tetragonal Pd3CoTi8 (P4/mmm) by MACE-MPA-0 (machine-learned potential) => unit-cell volume 187.1 Å³, number of formula units Z 1
PbZnSSe (P4/mmm) by MACE-MPA-0 (machine-learned potential) => unit-cell volume (4 atoms) 95.31 Å³
Zn2SeTe (R3m) by PBE+D3(BJ) => unit-cell volume (hexagonal axes, 12 atoms) 303.5 Å³
KIrF5 (C2/c) by DFT (r2SCAN) => unit-cell volume 427.6 Å³, number of formula units Z 4
L12-ordered Au3Ag by PET-OMat-S (machine-learned potential) => unit-cell volume 71.51 Å³, number of formula units Z 1
hexagonal ferric selenite (P6_3/m) by HSEsol => unit-cell volume 392.6 Å³, number of formula units Z 2
monoclinic SnSi3C2Ge2 (Pm) by GFN1-xTB (tight binding) => unit-cell volume (8 atoms) 130.0 Å³
CsTcF6 (Fm-3m) by rSCAN => unit-cell volume 913.9 Å³, number of atoms in the cell 32
Ni4InSn2Sb (I4/mmm) by HISS => unit-cell volume (16 atoms) 279.1 Å³
MgFe2O4 (Imma) by BEEF-vdW => unit-cell volume (28 atoms) 302.1 Å³, volume per atom 10.79 Å³
orthorhombic AgK2As (Cmcm) by vdW-DF3-opt2 => unit-cell volume (16 atoms) 465.9 Å³
cubic perovskite calcium tin oxide (Pm-3m) by DFT (PBEsol) => unit-cell volume 65.12 Å³, number of atoms in the cell 5
tetragonal Al2CoIr2MoTi2 (P-4m2) by DFT (r2SCAN) (remark: doubtful) => unit-cell volume (Z = 1) 113.0 Å³, volume per atom 14.13 Å³
AgCuGa (P3m1) by optB88-vdW => unit-cell volume (Z = 1) 46.92 Å³
tetragonal Zn5Cu7Ni14RbTe2 (P4mm) by DFT (r2SCAN) => unit-cell volume (Z = 1) 390.6 Å³
NbCoNO (P4/nmm) by DFT (r2SCAN) => unit-cell volume (8 atoms) 74.66 Å³, volume per atom 9.333 Å³
orthorhombic In5Mn2Hf4 (Pbam) by DFT (r2SCAN) => unit-cell volume 451.4 Å³, number of formula units Z 2, volume per atom 20.52 Å³
HfTi4Ta (P6/mmm) by DFT (r2SCAN) => unit-cell volume (6 atoms) 108.7 Å³
HfSnS2Te2 (P3m1) by HSE06+D3(BJ) => unit-cell volume 153.3 Å³, number of formula units Z 1
cubic NbTi (Pm-3m) by PET-OMAD-S (machine-learned potential) => unit-cell volume 33.52 Å³, number of atoms in the cell 2
orthorhombic zirconium oxide (Pbcn) by DFT (PBE) => unit-cell volume (Z = 12) 466.7 Å³
monoclinic Al2Mo3Nb2Ta (C2) by DFT (r2SCAN) => unit-cell volume 259.4 Å³, number of atoms in the cell 16, volume per atom 16.21 Å³
rhombohedral Cd2Li2NAs (R3m) by PET-OMat-S (machine-learned potential) => unit-cell volume (hexagonal axes, Z = 3) 306.1 Å³, volume per atom 17.01 Å³
ScZrFeGe2 (C2/m) by MACE-MPA-0 (machine-learned potential) => unit-cell volume 342.3 Å³, number of formula units Z 4, volume per atom 17.11 Å³
KSrHfBiO6 (F-43m) by DFT (PBE) => unit-cell volume 582.1 Å³, number of atoms in the cell 40
monoclinic tribarium tungstate (P2_1/c) by DFT (r2SCAN) => unit-cell volume (Z = 2) 339.2 Å³, volume per atom 16.96 Å³
tetragonal InNiAs (P4/nmm) by SevenNet-l3i5 (machine-learned potential) => unit-cell volume 109.4 Å³, number of atoms in the cell 6
orthorhombic W3Ta2 (Fmmm) by DFT (r2SCAN) => unit-cell volume 331.9 Å³, number of formula units Z 4
monoclinic CuCrTe4 (P2/m) by hybrid DFT (HSE06) => unit-cell volume 162.1 Å³, number of formula units Z 1
Ba2Lu2Se5 (Ima2) by DFT (r2SCAN) => unit-cell volume (Z = 4) 1195 Å³, volume per atom 33.20 Å³
orthorhombic SiGe2 (C222_1) by DFT (PBEsol) => unit-cell volume (24 atoms) 467.5 Å³
Ga2NP (Pmn21) by PET-OMat-S (machine-learned potential) => unit-cell volume (8 atoms) 126.9 Å³